{"compound": "Cu2 Hg1 Se1 Si1 Te3", "space_group": "Cc, no. 9", "method": "DFT-PBEsol", "volume of the conventional unit cell [Å³]": 841.6, "number of atoms in the cell": 32}